r2SCAN+rVV10 and r2SCAN gives the yttrium silver bismuth sulfide Y4AgBiS8 in R3m, no. 160 a C11 of 90.0 GPa, a C12 of 49.8 GPa, a C13 of 49.1 GPa, a C33 of 98.1 GPa, a C44 of 13.5 GPa and a C14 of 4.3 GPa.